Simulation summary

- amorphous Si3N4, Bi on Si's site: hybrid DFT (HSE06) (remark: this method failed its lab check in oxides; a learned potential made the glass) σ[ε(+1/0)] over sites, level referenced to the VBM 0.60 eV, σ[ε(0/-1)] over sites, level referenced to the VBM 0.42 eV, σ[ε(+1/-1)] over sites, level referenced to the VBM 0.50 eV
- melt-quenched amorphous La18.18Si18.18O63.64 (at.%), interstitial chlorine: hybrid DFT (HSE06) (remark: this method failed its lab check; a learned potential made the glass) σ[ε(+1/0)] over sites, level referenced to the VBM 0.46 eV, σ[ε(0/-1)] over sites, level referenced to the VBM 0.28 eV, σ[ε(+1/-1)] over sites, level referenced to the VBM 0.36 eV
- melt-quenched amorphous Al40O60 (at.%), cerium replacing aluminum: hybrid DFT (HSE06) (remark: this method failed its lab check; a learned potential made the glass; the carrier often lies away from the defect; often metastable) σ[ε(0/-1)] over sites, level referenced to the VBM 0.36 eV